Computed values

Compound & Symmetry & Theory & DMC correction to E_coh [eV atom⁻¹] \\
\hline
ZnBeO2 & I-42d & diffusion Monte Carlo on cohesion (with LDA's fixed nodes, against r2SCAN+rVV10) & -0.17 \\